DFT results

DFT (r2SCAN) predicts that Nb12Ga3Si [Pmmm] has a cell volume V (Z = 1) of 272.5 Å³ and a volume per atom of 17.03 Å³.

MACE-MPA-0 (machine-learned potential) predicts that Tl2AgInCl6 [P-3m1] has a cell volume V of 313.1 Å³ and a number of atoms in the cell of 10.

HSE06+D3 predicts that Cs2Ba2Mg3(CO3)6 [R-3] has a volume of the unit cell (hexagonal axes, Z = 3) of 1232 Å³ and a volume per atom of 13.25 Å³.

DFT-PBE predicts that HfFe6Ga6 [Immm] has a cell volume V of 358.0 Å³, a number of atoms in the cell of 26 and a volume per atom of 13.77 Å³.

MACE-MPA-0+D3(BJ) (machine-learned potential) gives Cd4Te3S [P-43m] a conventional cell volume of 257.3 Å³, a number of formula units Z of 1 and a volume per atom of 32.17 Å³.

DFT-PBEsol predicts that MgGa2S4 [C2/c] has a cell volume of 1741 Å³ and a number of formula units Z of 12.

r2SCAN+rVV10 predicts that CsGa3Te8Cl12 [Pm] has a unit cell volume (Z = 1) of 832.3 Å³.

DFT-PBEsol predicts that Hf2AuAl [I4/mmm] has a cell volume of 146.0 Å³, a number of formula units Z of 2 and a volume per atom of 18.25 Å³.

DFT-PBE gives tetragonal SrC2 a conventional cell volume (Z = 2) of 115.9 Å³.

DFT (r2SCAN) gives K2EuTa2O7 [I4/mmm] a cell volume V of 343.9 Å³ and a number of atoms in the cell of 24.

DFT (r2SCAN) gives KBeBr3 [Cmc21] a unit-cell volume (Z = 4) of 617.0 Å³.

r2SCAN+rVV10 predicts that PbSnSSe [Cm] has a unit cell volume of 212.0 Å³ and a number of formula units Z of 2.

PET-OMat-S (machine-learned potential) gives K4CdAs2 [R-3m] a unit-cell volume (hexagonal axes) of 830.8 Å³ and a number of atoms in the cell of 21.

DFT-PBEsol predicts that CuZn [P4/mmm] has a cell volume V (Z = 1) of 24.71 Å³.

DFT-PBEsol predicts that CdInSbSe [R3m] has a volume of the unit cell (hexagonal axes, 12 atoms) of 378.8 Å³.

DFT (LDA) predicts that IrCu3 [P-6m2] has a unit-cell volume of 47.86 Å³ and a number of atoms in the cell of 4.

DFT-PBEsol gives MgGa3 [Pm-3m] a unit-cell volume (4 atoms) of 70.68 Å³.

PET-OMat-S (machine-learned potential) predicts that SnPSe [Immm] has a cell volume V of 347.6 Å³ and a number of atoms in the cell of 12.

DFT (r2SCAN) predicts that Y2RhCu [P4/mmm] has a volume of the unit cell (4 atoms) of 81.28 Å³.

r2SCAN+rVV10 predicts that Ga2SnBr6 [R3] has a volume of the unit cell (hexagonal axes) of 874.3 Å³ and a number of formula units Z of 3.

r2SCAN+rVV10 predicts that RbKHI3 [Cmcm] has a conventional cell volume of 987.6 Å³ and a number of formula units Z of 4.

DFT-PBEsol predicts that Ir12Co2Ni [I4/m] has a unit cell volume of 402.2 Å³, a number of atoms in the cell of 30 and a volume per atom of 13.41 Å³.

r2SCAN+D3(BJ) predicts that SiSeS [P2/m] has a unit cell volume of 119.1 Å³ and a number of formula units Z of 2.

GFN1-xTB (tight binding) predicts that Al7P3As2Sb2 [R3m] has a unit cell volume (hexagonal axes, Z = 3) of 942.6 Å³.

DFT (r2SCAN) gives Ti3Mn [Cmcm] a unit cell volume (Z = 4) of 263.5 Å³.

SevenNet-0 (machine-learned potential) predicts that AuCd2GaO4 [Aem2] has a unit cell volume (Z = 4) of 505.7 Å³.

PET-OMat-S (machine-learned potential) predicts that MgCdSn2O4 [P3m1] has a cell volume of 294.6 Å³ and a number of atoms in the cell of 16.

PET-OMat-S (machine-learned potential) predicts that Pb2BiTaO6 [Amm2] has a cell volume V (Z = 2) of 358.2 Å³.

r2SCAN+rVV10 gives Ga2CrTe4 [P-3m1] a unit cell volume of 206.3 Å³ and a number of atoms in the cell of 7.

PET-OMat-S (machine-learned potential) predicts that PVO4 [Cmmm] has a unit cell volume (12 atoms) of 110.0 Å³.

PET-OMAD-S (machine-learned potential) gives Hf2ZrTiNb2N6 [C2] a cell volume V (24 atoms) of 260.2 Å³ and a volume per atom of 10.84 Å³.

DFT-PBEsol gives Pb5MgSe3Te3 [P3m1] a unit cell volume of 354.3 Å³ and a number of atoms in the cell of 12.